DFT results

Formula, Symmetry, Case, Functional, Remark, Result
iron selenide (FeSe), P2/c, -, r²SCAN+rVV10, -, Fe–Se nearest-neighbor distance 2.42 angstrom
intermetallic Mg2Rh(110), I4/mmm, 4.5 Å film, v2-sregTM, -, N(E) within ~0.2 eV of E_F 0.696 states/eV per atom
lithium barium magnesium germanide (Li2BaMg2Ge2), R-3m, -, HSE06 + SOC, -, S_undoped(300 K) with DOS scattering -13 μV K⁻¹; S_undoped(600 K) with DOS scattering -14 μV K⁻¹; S_undoped(900 K) with DOS scattering -14 μV K⁻¹
Ba2 O1 Sb2 Zn2, P6_3/mmc, electrons as charge carriers, HSE06 + SOC, -, 900 K Seebeck coefficient when doped to 1e+18 carriers per cubic centimeter -562 μV K⁻¹; 900 K Seebeck coefficient when doped to 1e+19 carriers per cubic centimeter -419 μV K⁻¹; 900 K Seebeck coefficient when doped to 1e+20 carriers per cubic centimeter -228 μV K⁻¹; 900 K Seebeck coefficient when doped to 1e+21 carriers per cubic centimeter -80 μV K⁻¹
intermetallic PtAu5, C2/m, at 8 GPa, r2SCAN, -, cell parameter a 9.450 angstrom; b-axis lattice constant 2.881 angstrom; cell parameter along the c axis 7.978 angstrom; ρ 19.91 g/cc; nearest-neighbor distance averaged over all atoms 2.823 angstrom; shortest bond length from Pt to its first coordination sphere 2.813 angstrom
As2 Se3(100), C2/m, "Se-terminated, with As beneath, from the bulk band edges", HSE06, -, surface ionisation energy 5.4 eV
titanium cobalt rhodium silicide (TiCoRhSi), Cmmm, at 2.5 GPa, r2SCAN, -, N(E) within ~0.4 eV of E_F 0.596 states/eV per atom
gold indium telluride (AuIn5Te8), P-42m, -, r²SCAN+rVV10, -, convex hull distance ΔE_hull 4 meV atom⁻¹; cohesive energy 3.02 eV atom⁻¹; ρ 6.14 g/cc; spin-orbit-corrected formation energy per atom -0.371 eV atom⁻¹
intermetallic Sc4CoAl, F-43m, -, r2SCAN, -, B_0 77 GPa
C24H18Cu2I2N4O3, C2, "H vacancy, site 4c at 0.13 0.89 0.68, in equilibrium with the phases into which the crystal would decompose", r²SCAN+rVV10 with HSE06 band edges, further charges may be stable, defect formation energy at mid-gap 1.42 eV
niobium nickel sulfide (Nb2NiS5), C2/m, -, r2SCAN, -, Ni–S nearest-neighbor distance 2.19 angstrom; Nb–S nearest-neighbor distance 2.45 angstrom
La4 S4 Te3, C2/m, electrons as charge carriers, HSE06 + SOC, -, 900 K Seebeck coefficient when doped to 1e+18 carriers per cubic centimeter -721 μV K⁻¹; 900 K Seebeck coefficient when doped to 1e+19 carriers per cubic centimeter -523 μV K⁻¹; 900 K Seebeck coefficient when doped to 1e+20 carriers per cubic centimeter -324 μV K⁻¹; 900 K Seebeck coefficient when doped to 1e+21 carriers per cubic centimeter -124 μV K⁻¹